Computed values

1. monolayer BiOCl on ZrC(100): r2SCAN+rVV10 with HSE06 band edges (remark: this method failed a lab check: a barrier's change between two contacts, against spectra) φBp 3.85 eV
2. Ni3Os/ZrO2 stack: r2SCAN with HSE06 band edges (remark: a learned potential made the glass; doubtful) φBp 3.515 eV
3. crystalline Mo3VN4 on amorphous Al2O3: r2SCAN with HSE06 band edges (remark: a learned potential made the glass; doubtful) φBp 4.519 eV
4. crystalline Mo3WC4/ZrO2 stack, interfacial oxygen 4.5 nm⁻²: r2SCAN with HSE06 band edges (remark: a learned potential made the glass; doubtful) φBp 3.72 eV
5. amorphous Si0.8Zr0.2O2 on GaN: r2SCAN with hybrid band edges (remark: a learned potential made the glass) VBO (GaN − Si0.8Zr0.2O2) 2.327 eV
6. Ti3Hf/HfO2 stack: r2SCAN with HSE06 band edges (remark: a learned potential made the glass; doubtful) φBp 4.38 eV
7. crystalline Nb/HfO2 stack, interfacial oxygen 4.5 nm⁻²: r2SCAN with HSE06 band edges (remark: a learned potential made the glass; doubtful) φBp 4.012 eV
8. crystalline WZrN2/HfO2 stack, interfacial oxygen 7 nm⁻²: r2SCAN with HSE06 band edges (remark: a learned potential made the glass; doubtful) φBp 3.523 eV
9. HfW/Al2O3 stack: r2SCAN with HSE06 band edges (remark: a learned potential made the glass; doubtful) φBp 4.579 eV
10. Mo3Mn/Al2O3 stack: r2SCAN with HSE06 band edges (remark: a learned potential made the glass; doubtful) φBp 4.501 eV
11. GaN with a Nd0.6Ta0.4O1.16N0.5 overlayer: r2SCAN with hybrid band edges (remark: a learned potential made the glass; 4f levels left out) VBO (GaN − Nd0.6Ta0.4O1.16N0.5) -0.119 eV
12. HfNi on amorphous HfO2: r2SCAN with HSE06 band edges (remark: a learned potential made the glass; doubtful) φBp 4.382 eV